Within r2SCAN meta-GGA, a (101)-oriented Co2ScSi2Ti surface in P2_1/m (remark: on (101), next to Co, Sc, Si and Ti, at a higher saddle than the lowest, with the bond at 1.86 Å) is found to have a transition-state (TS) energy for N2 splitting at the r2SCAN level of 0.16 eV.